Calculations on a film of I-42m V3S(100) on P3121 tellurium(10-10) with r2SCAN+rVV10 (remark: this method failed a lab check: work of separation) yield an interfacial work of separation of 2.32 J/m^2.
With r2SCAN+U, we obtain for MnPtTeO6 (P-31c) an electron DOS effective mass of 4.2 m_e, a conduction-band effective DOS at room temperature of 2.2e+20 cm⁻³, a spacing of the two lowest conduction bands in the spin channel of the CBM of 0.18 eV, a hole effective mass of 5.2 m_e, a valence band DOS mass of 9.5 m_e and a Nv at room temperature of 7.3e+20 cm⁻³.